DFT results

[G₀W₀@r2SCAN] trigonal HgSbTeO6 [No. 149]: narrowing of the bands at the Fermi level by G0W0 from r2SCAN = -9 %, occupied bandwidth by G0W0 from r2SCAN = 3.00 eV, quasiparticle weight Z at the Fermi level by G0W0 from r2SCAN = 0.61